When CsAgCo2Cl8 (P1) is calculated with r²SCAN+U+rVV10, the energy above hull (E_hull) is 105 meV/atom and the density ρ is 3.40 g/cm³.
We ran r2SCAN on Si (C2/m) and found that its energy above hull (E_hull) is 82 meV/atom, its E_coh per atom is 4.59 eV/atom and its density ρ is 2.23 g/cm³. Experiment gives Si (diamond, Fd-3m) a cohesive energy of 4.66 eV per atom (0 K) and a density of 2.329 g/cm³ (300 K).
When (HBr)2(HI) (Cmc2_1) is calculated with r²SCAN+rVV10, the energy above hull (E_hull) is 10 meV/atom, the E_coh per atom is 2.07 eV/atom, the density ρ is 3.34 g/cm³ and the ΔHf (incl. SOC) is -0.161 eV/atom.
We ran r²SCAN+rVV10 on C18H20N8O2Pt (P-1) and found that its energy above hull (E_hull) is 191 meV/atom, its E_coh per atom is 4.93 eV/atom, its density ρ is 2.06 g/cm³ and its ΔHf (incl. SOC) is -0.115 eV/atom.
When La2EuB10O19 (C2) is calculated with r2SCAN, the energy above hull (E_hull) is 0.0 meV/atom, the E_coh per atom is 6.85 eV/atom and the density ρ is 4.14 g/cm³.
When Ra2YBiO6 (Fm-3m) is calculated with r2SCAN, the energy above hull (E_hull) is 0.0 meV/atom, the E_coh per atom is 5.25 eV/atom, the density ρ is 8.58 g/cm³ and the ΔHf (incl. SOC) is -2.568 eV/atom.
When GdAgW2O8 (C2/m) is calculated with r2SCAN, the energy above hull (E_hull) is 0.0 meV/atom, the E_coh per atom is 6.25 eV/atom, the density ρ is 8.12 g/cm³ and the ΔHf (incl. SOC) is -2.439 eV/atom.
When Li3Y3SnS8 (R-3m) is calculated with r2SCAN, the energy above hull (E_hull) is 14 meV/atom, the E_coh per atom is 4.72 eV/atom, the density ρ is 3.42 g/cm³ and the ΔHf (incl. SOC) is -1.782 eV/atom.
We ran r²SCAN+U on Rb2CuF4 (Cmce) and found that its energy above hull (E_hull) is 0.0 meV/atom and its density ρ is 4.33 g/cm³.
We ran r2SCAN on NaBiF6 (R-3) and found that its energy above hull (E_hull) is 0.0 meV/atom, its E_coh per atom is 3.42 eV/atom, its density ρ is 4.59 g/cm³ and its ΔHf (incl. SOC) is -2.274 eV/atom.
We ran r2SCAN on LiAg2AsO4 (I-4) and found that its energy above hull (E_hull) is 16 meV/atom, its E_coh per atom is 3.88 eV/atom and its density ρ is 5.69 g/cm³.
When Sb4O5Cl2 (P21/c) is calculated with r²SCAN+rVV10, the energy above hull (E_hull) is 0.0 meV/atom, the E_coh per atom is 3.95 eV/atom, the density ρ is 4.98 g/cm³ and the ΔHf (incl. SOC) is -1.391 eV/atom. When it is measured, the density is 5.01 g/cm³ and the formation enthalpy is -350 kcal/mol, or -1.38 eV/atom.
When C20H20O6 (P-1) is calculated with r²SCAN+rVV10, the energy above hull (E_hull) is 201 meV/atom, the E_coh per atom is 5.01 eV/atom and the density ρ is 1.43 g/cm³.
When RbTlCl2 (P4/mmm) is calculated with r²SCAN+rVV10, the energy above hull (E_hull) is 1 meV/atom, the E_coh per atom is 3.20 eV/atom, the density ρ is 5.31 g/cm³ and the ΔHf (incl. SOC) is -1.703 eV/atom.
When AcFeHfO5 (C2/c) is calculated with r²SCAN+U, the energy above hull (E_hull) is 55 meV/atom, the density ρ is 7.69 g/cm³ and the ΔHf (incl. SOC) is -3.185 eV/atom.
We ran r2SCAN on LaNpF6 (Imm2) and found that its energy above hull (E_hull) is 25 meV/atom, its E_coh per atom is 6.03 eV/atom, its density ρ is 7.51 g/cm³ and its ΔHf (incl. SOC) is -4.304 eV/atom.